Nb$_{3}$Ru$_{3}$Ga$_{2}$ (space group R3m) / r2SCAN / density of states N(E) averaged over approximately E$_{F}$ ± 0.2 eV: 0.685 states/eV per atom
Mn$_{3}$FePd$_{4}$ (space group P2/m) / PBEsol / density of states N(E) averaged over approximately E$_{F}$ ± 0.2 eV: 0.695 states/eV per atom / spin polarization around the Fermi energy: -54.41 % / highest spin moment of any atom: 3.787 Bohr magnetons
HfZrAg$_{8}$ (space group C2/m), +3.6% [100] uniaxial strain / HSE06 / density of states N(E) averaged over approximately E$_{F}$ ± 0.2 eV: 0.370 states/eV per atom / uniaxial stress (+ tensile, − compressive): 2.114 GPa
La$_{4}$As$_{2}$SbBi (space group P2/m), +2.4% [100] uniaxial strain / r2SCAN / density of states N(E) averaged over approximately E$_{F}$ ± 0.2 eV: 0.071 states/eV per atom / strain energy per atom: 4.406 meV per atom / uniaxial stress (+ tensile, − compressive): 1.837 GPa
CeZnPO (space group R-3m), +0.75% (10-10) biaxial strain / mBEEF / density of states N(E) averaged over approximately E$_{F}$ ± 0.2 eV: 0.271 states/eV per atom / spin polarization around the Fermi energy: 100 % / highest spin moment of any atom: 0.911 Bohr magnetons
MnNi$_{7}$ (space group I4/mmm) / PBEsol / density of states N(E) averaged over approximately E$_{F}$ ± 0.2 eV: 1.319 states/eV per atom / spin polarization around the Fermi energy: -47.44 % / highest spin moment of any atom: 3.129 Bohr magnetons
TiHf$_{2}$TaSi$_{4}$ (space group Pmmm), +0.75% [100] uniaxial strain / optB88-vdW / density of states N(E) averaged over approximately E$_{F}$ ± 0.2 eV: 0.516 states/eV per atom
CaCoNiSi2 (space group I-4m2), (100) surface, 3.9 Å film / HSE06 (remark: doubtful) / density of states N(E) averaged over approximately E$_{F}$ ± 0.2 eV: 0.443 states/eV per atom
In$_{3}$Se$_{2}$S (space group Immm), with the lattice vectors of Sc$_{3}$Se$_{2}$S / PBEsol / density of states N(E) averaged over approximately E$_{F}$ ± 0.2 eV: 0.361 states/eV per atom
SnHg$_{4}$Se$_{2}$Te$_{3}$ (space group Cm) / BLYP / density of states N(E) averaged over approximately E$_{F}$ ± 0.2 eV: 0.225 states/eV per atom
Mo$_{6}$RuAg (space group Pm-3) / HSE06 / density of states N(E) averaged over approximately E$_{F}$ ± 0.2 eV: 0.748 states/eV per atom
RbNaIn2Si2 (space group P4mm) / GAM / density of states N(E) averaged over approximately E$_{F}$ ± 0.2 eV: 0.158 states/eV per atom
HfNb2MoC4 (space group C2/m), +1.5% uniaxial strain along [001], other dimensions held / r2SCAN / density of states N(E) averaged over approximately E$_{F}$ ± 0.2 eV: 0.405 states/eV per atom / strain energy per atom: 3.595 meV per atom / uniaxial stress (+ tensile, − compressive): 6.870 GPa
Pd$_{4}$Ag (space group R-3m) / r2SCAN / density of states N(E) averaged over approximately E$_{F}$ ± 0.2 eV: 1.532 states/eV per atom
Fe$_{2}$Ga$_{2}$S$_{5}$ (space group P-3m1), +1.2% [11-20] uniaxial strain / rVV10 (remark: not the ground state) / density of states N(E) averaged over approximately E$_{F}$ ± 0.2 eV: 0.732 states/eV per atom / spin polarization around the Fermi energy: -57.17 % / highest spin moment of any atom: 3.173 Bohr magnetons / strain energy per atom: 0.351 meV per atom / uniaxial stress (+ tensile, − compressive): 0.569 GPa
NiAsS (space group Pmn2$_{1}$) / HSE03+SOC / density of states N(E) averaged over approximately E$_{F}$ ± 0.2 eV: 0.510 states/eV per atom
SrLaPt$_{2}$As$_{2}$(11-20) (space group P-3m1), film 4.3 angstroms in thickness / BEEF-vdW / density of states N(E) averaged over approximately E$_{F}$ ± 0.2 eV: 0.371 states/eV per atom
Rh(0001) (space group R-3m), film 6.5 angstroms in thickness / r2SCAN+SOC / density of states N(E) averaged over approximately E$_{F}$ ± 0.2 eV: 1.566 states/eV per atom
TiPt2Se6 (space group C2/m) / LDA / density of states N(E) averaged over approximately E$_{F}$ ± 0.2 eV: 0.320 states/eV per atom
HfWRuC (space group P-6m2), with the lattice vectors of TiWRuC / SCAN / density of states N(E) averaged over approximately E$_{F}$ ± 0.2 eV: 0.384 states/eV per atom
LaPdZn$_{2}$Al (space group Imm2) / HSEsol / density of states N(E) averaged over approximately E$_{F}$ ± 0.2 eV: 0.579 states/eV per atom / shear modulus (VRH average): 27.45 GPa / Hill-averaged Young's modulus: 74.49 GPa / Voigt-Reuss-Hill Poisson ratio ν$_{VRH}$: 0.357 / polycrystalline longitudinal elastic wave velocity v$_{l}$: 4.233 km s⁻¹ / v$_{t}$ (polycrystal): 1.998 km s⁻¹
LaWO$_{4}$ (space group Cmmm), with the lattice vectors of ScWO$_{4}$ / PBEsol / density of states N(E) averaged over approximately E$_{F}$ ± 0.2 eV: 0.275 states/eV per atom
AuAg$_{2}$Sn$_{4}$ (space group C2/m), -1.5% (001) biaxial strain / HSE06 / density of states N(E) averaged over approximately E$_{F}$ ± 0.2 eV: 0.329 states/eV per atom
Rh$_{3}$Al$_{4}$ (space group R-3m) / HSE06 / density of states N(E) averaged over approximately E$_{F}$ ± 0.2 eV: 0.388 states/eV per atom